When Sn₃C₂Ge in P3m1 is calculated with DFT-PBE, the cell volume V is 252.6 Å³ and the number of formula units Z is 2. We ran MACE-MPA-0 (machine-learned potential) on CaSn₂Te₃ in Immm and found that its cell volume V (12 atoms) is 398.7 Å³. We ran CHGNet 0.3.0 (machine-learned potential) on SnWO₅ in I4mm and found that its cell volume V is 266.7 Å³, its number of atoms in the cell is 14 and its volume per atom is 19.05 Å³. We ran optB88-vdW on Cs₂HfF₆ in P3̄m1 and found that its cell volume V (9 atoms) is 172.2 Å³ and its volume per atom is 19.13 Å³. We ran PET-OMat-S+D3(BJ) (machine-learned potential) on AlN in F-43m and found that its cell volume V is 83.50 Å³ and its number of atoms in the cell is 8. We ran MACE-MPA-0 (machine-learned potential) on NiSi₂ in P3̄m1 and found that its cell volume V (Z = 1) is 38.38 Å³. We ran DFT-PBEsol on Hf₄Zn in Fmmm and found that its cell volume V is 398.4 Å³ and its number of atoms in the cell is 20. When cubic antiperovskite Na₃HTe is calculated with DFT-r2SCAN, the cell volume V (Z = 1) is 105.2 Å³ and the volume per atom is 21.03 Å³. We ran DFT-PBEsol on ScBiO₄ in P2/c and found that its cell volume V (12 atoms) is 150.9 Å³. We ran r²SCAN+rVV10 on Rb₂InGaTe₄ in I4̄2m and found that its cell volume V is 557.0 Å³ and its number of formula units Z is 2. When Ag₃TaSSe₃ in R3m is calculated with BEEF-vdW, the cell volume V (hexagonal axes, 24 atoms) is 749.7 Å³ and the volume per atom is 31.24 Å³. We ran DFT-PBEsol on ordered Mg₀.₅Cd₀.₅Se in P3̄m1 and found that its cell volume V is 258.0 Å³ and its number of atoms in the cell is 12. When BeGeF₄ in Pnma is calculated with rev-vdW-DF2, the cell volume V is 324.3 Å³, the number of formula units Z is 4 and the volume per atom is 13.51 Å³. We ran LAK on Ga₃AsSb₂ in I4̄m2 and found that its cell volume V (12 atoms) is 341.0 Å³ and its volume per atom is 28.42 Å³. We ran DFT (LDA) on Pb₅STe₄ in C2/m and found that its cell volume V is 606.5 Å³, its number of formula units Z is 2 and its volume per atom is 30.33 Å³. We ran DFT-PBEsol on ZrAu in Pm-3m and found that its cell volume V is 38.76 Å³ and its number of formula units Z is 1. When WC-type MoC is calculated with BLYP, the cell volume V (Z = 1) is 21.75 Å³. When α-MoO3 in Pnma is calculated with SOGGA11 (remark: doubtful), the cell volume V is 219.1 Å³ and the number of formula units Z is 4. When RhPd₂Al₂ in Cmmm is calculated with DFT-r2SCAN, the cell volume V is 143.6 Å³ and the number of formula units Z is 2. We ran PET-OMat-S (machine-learned potential) on TaNbW6 in Cmmm and found that its cell volume V is 265.8 Å³ and its number of formula units Z is 2. We ran DFT-r2SCAN on BaMo₃B₃ in Pm3̄n and found that its cell volume V (Z = 2) is 228.3 Å³ and its volume per atom is 16.31 Å³. When BaSnO2 in Pmmn is calculated with DFT (LDA), the cell volume V is 180.0 Å³, the number of atoms in the cell is 8 and the volume per atom is 22.50 Å³. We ran PET-OMAD-S (machine-learned potential) on NaSi₂N₃ in Cmc2₁ and found that its cell volume V is 255.2 Å³, its number of formula units Z is 4 and its volume per atom is 10.64 Å³. When Zn2WO4 in C2/c is calculated with DFT-PBEsol, the cell volume V (28 atoms) is 370.5 Å³ and the volume per atom is 13.23 Å³.